DFT-r2SCAN run on La2PtO5 (C2/c) finished: unit-cell volume = 466.9 Å³, number of formula units Z = 4